Formula	Space group	Theory	Result
LiCN	P4/nmm	rev-vdW-DF2	volume of the unit cell (Z = 2) 77.82 Å³; volume per atom 12.97 Å³
Zr₃Cu	Pm3̄m	DFT-r2SCAN	volume of the unit cell (4 atoms) 79.62 Å³; volume per atom 19.90 Å³
inverse spinel NiFe₂O₄	Imma	DFT-HSE06	volume of the unit cell (Z = 4) 289.5 Å³
ScBiGa₄Al₂N₈	Pm	MACE-MPA-0 (machine-learned potential)	volume of the unit cell (Z = 1) 202.2 Å³
Si₂GeO₆	C222	DFT (LDA)	volume of the unit cell 259.3 Å³; number of formula units Z 2
Na₂AgPSe₄	I4̄	r2SCAN+rVV10	volume of the unit cell (16 atoms) 399.2 Å³
La2Pt2Ga	Cmmm	DFT-r2SCAN	volume of the unit cell 241.7 Å³; number of formula units Z 2
Hf₂Sn	I4/mmm	DFT-HSE06	volume of the unit cell 130.6 Å³; number of formula units Z 2; volume per atom 21.77 Å³
GdMnAl₄	Pmma	DFT-r2SCAN	volume of the unit cell (Z = 2) 214.1 Å³
MnNi₄	I4/mmm	PET-OMat-S (machine-learned potential)	volume of the unit cell 107.9 Å³; number of atoms in the cell 10
CuAl₇	P4/mmm	r2SCAN-L	volume of the unit cell (8 atoms) 121.0 Å³
Hf₂Au₃	I4/mmm	r2SCAN+rVV10	volume of the unit cell 185.8 Å³; number of atoms in the cell 10